Computed values

According to r²SCAN, MoV5Ge2 (space group P-4m2) has a Ge 4p electron count per atom (filled states) of 3.2 and a Ge 4p-band center vs. EF (occupied states) of -3.61 eV.

At the vdW-DF-cx level, tetragonal Pb2CsBr5 shows an orientation-averaged shear modulus G of 10.8 GPa, a Young's modulus of a randomly oriented polycrystal of 26.8 GPa, a ν_iso of 0.238, a c11 of 38.3 GPa, a c12 of 21.0 GPa and a c13 of 9.0 GPa.